## rhombohedral Al4C2Ge (R3m, No. 160)
DFT-PBE results
unit cell volume (hexagonal axes, 21 atoms): 308.5 Å³

## trigonal Sn5Ge4Pb3 (P3m1, No. 156)
DFT-r2SCAN results
unit cell volume (12 atoms): 389.4 Å³

## tetragonal Sn2ZnPtBa (P4/nmm, No. 129)
DFT-r2SCAN results
unit cell volume: 248.5 Å³
number of atoms in the cell: 10

## HfMoS5 (I4mm)
DFT-PBE results
unit cell volume: 491.2 Å³
number of formula units Z: 2

## cubic WCo (Pm-3m, No. 221)
SCAN results
remark: not the ground state
unit cell volume (Z = 1): 26.48 Å³

## hexagonal La2O3
DFT-PBEsol results
unit cell volume (5 atoms): 79.69 Å³

## tetragonal OsCoSbO6 (P4_2nm, No. 102)
DFT-r2SCAN results
unit cell volume: 195.8 Å³
number of formula units Z: 2

## hexagonal Ir3Y (P6_3/mmc, No. 194)
DFT-r2SCAN results
unit cell volume (Z = 6): 420.2 Å³

## Fe2Co3Ni3 (P4mm)
EAM (force field) results
unit cell volume: 89.40 Å³
number of formula units Z: 1

## orthorhombic BiSnAuAg4Sb (I2_12_12_1, No. 24)
DFT-r2SCAN results
unit cell volume: 679.7 Å³
number of atoms in the cell: 32

## ScGaIn6Al2N10 (C2)
DFT-r2SCAN results
unit cell volume: 554.9 Å³
number of formula units Z: 2
volume per atom: 13.87 Å³

## tetragonal Be2NiCo (P4/mmm, No. 123)
DFT-r2SCAN results
unit cell volume (4 atoms): 34.24 Å³

## orthorhombic CoMgSr3O6 (Cmcm, No. 63)
r²SCAN+U results
unit cell volume (44 atoms): 596.2 Å³

## tetragonal Cu2NiSi (I-4m2, No. 119)
r²SCAN+rVV10 results
unit cell volume: 88.27 Å³
number of atoms in the cell: 8

## VMoO5(OH) (P1)
DFT-r2SCAN results
unit cell volume (9 atoms): 108.0 Å³

## orthorhombic Co4Ca2B4ON (Cmmm, No. 65)
PET-OMat-S (machine-learned potential) results
unit cell volume: 248.4 Å³
number of formula units Z: 2
volume per atom: 10.35 Å³